According to r2SCAN, PaY$_{3}$Li$_{3}$S$_{8}$ (R-3m) has a net moment per formula unit of 1.00 μB. At the r²SCAN+U level, BiMnO$_{5}$P (P2$_{1}$/c) shows a net moment per formula unit of 0.00 μB. According to HSE06+D3, HfHg$_{3}$Cl$_{6}$ (R-3) has a net moment per formula unit of 0.00 μB. According to r²SCAN+rVV10, sodium zinc antimonide (P6$_{3}$/mmc) has a net moment per formula unit of 0.00 μB. At the PBE level, barium monosilicide (Cmcm) shows a net moment per formula unit of 0.00 μB. At the r²SCAN+rVV10 level, NaOsF6 (R-3) shows a net moment per formula unit of 0.00 μB. At the WC level, Al$_{2}$CoRh (P4/mmm) shows a net moment per formula unit of 0.22 μB. At the r2SCAN level, InVRu$_{2}$ (Fm-3m) shows a net moment per formula unit of 0.00 μB. According to r2SCAN, RuNiMo$_{2}$P$_{2}$ (P-62m) has a net moment per formula unit of 0.00 μB. According to r2SCAN, Zr$_{2}$Te (P-62m) (remark: the magnetic order is undecided) has a net moment per formula unit of 0.34 μB. According to r²SCAN+rVV10, Co2Sb2Se5 (P21/m) has a net moment per formula unit of 0.00 μB. According to PBEsol, MnTi$_{3}$Ba$_{2}$As$_{4}$O$_{2}$ (Fmmm) (remark: another spin order may be lower) has a net moment per formula unit of 3.16 μB. At the r2SCAN level, VSnLiF$_{6}$ (P312) (remark: another spin order may be lower) shows a net moment per formula unit of 2.01 μB. At the HSE06 level, SnGaNaS$_{4}$ (I-4) shows a net moment per formula unit of 0.00 μB. According to r2SCAN, Nb$_{2}$HfC$_{2}$ (R-3m) has a net moment per formula unit of 0.00 μB. According to r²SCAN+rVV10, Li4Sn (R-3m) has a net moment per formula unit of 0.00 μB.